DFT results

Task: estimate the HSE06 result for a disordered solid solution of Ba<sub>2</sub>Mg<sub>0.25</sub>Zn<sub>0.75</sub>TeO<sub>6</sub> (Fm-3m).
Answer: calculated band gap 2.9 eV

Task: estimate the r2SCAN+U shifted to the HSE06 gap result for Na<sub>2</sub>TlCrF<sub>8</sub> (Cmmm).
Answer: onset of direct absorption at 1 per μm 4.09 eV, calculated onset above band gap 0.80 eV, direct absorption at 589 nm 0.00 per μm and efficiency of an ideal solar cell 0.5 μm thick by direct absorption 0.2 %